BEEF-vdW run on titanium mercury bromide (Ti2HgBr4) (C2/m, monoclinic) finished: volume of the conventional unit cell = 452.5 Å³, number of formula units Z = 2
DFT (r2SCAN) run on copper molybdenum oxide (CuMoO4) (P-1, triclinic) finished: volume of the conventional unit cell = 144.4 Å³, number of atoms in the cell = 12, volume per atom = 12.03 Å³